First-principles data

Fe1 Mg2 O6 Ta1 [R3] by r²SCAN+U -> C$_{15}$ 2.3 GPa